formula  symmetry  system  method  result
Ca2PdPtZn  Imm2  (010) surface, ending in Ca over PdPtZn  DFT-r2SCAN  out-of-plane displacement of outer calcium atoms (positive away from the slab centre) -0.14 Å
MnH2I2  No. 12  -  r2SCAN+U+rVV10  size of the spin moment per manganese atom with spin-orbit interaction included 4.63 μB; net spin magnetisation including spin-orbit coupling 5.00 μB per formula unit
Ca3SeC3  No. 65  -  TM  ΔEf -0.6 eV per atom
CsTl  No. 70  -  r2SCAN + SOC  magnitude of the valence-band spin splitting 0.00 meV; spin-splitting parameter α of the valence band 0.00 eV Å; spin-splitting energy ΔE (CB) 0.00 meV; conduction-band spin-splitting coefficient α 0.00 eV Å